Computed values

Q: What does DFT-r2SCAN give for the cobalt palladium silicide CoPdSi (P-62m, no. 189) (remark: the magnetic order is undecided)?
A: The magnetic moment per atom is 0.0 μ_B/atom.

Task: estimate the r2SCAN+rVV10 result for a (110)-oriented surface of barium aluminum telluride BaAl2Te4 (P4/nbm, no. 125) (outermost layer half a layer of Ba, subsurface Te).
Answer: azimuthally averaged tensile surface stress -0.1 N/m